First-principles data

Q: What does MACE-MPA-0 (machine-learned potential) give for La₂Rh₃Ge in #166?
A: The VRH shear modulus G is 37.09 GPa, the Young's modulus E in the Hill approximation is 101.3 GPa, the C11 is 186.5 GPa, the C12 is 78.87 GPa, the C13 is 96.73 GPa and the C33 is 228.2 GPa.

Task: estimate the PET-MAD-S 1.6 (machine-learned potential) result for HgMg₂S₂Te in #156.
Answer: VRH shear modulus G 16.80 GPa, Young's modulus E in the Hill approximation 45.18 GPa, C11 72.68 GPa, C12 39.89 GPa, C13 32.60 GPa and C33 80.65 GPa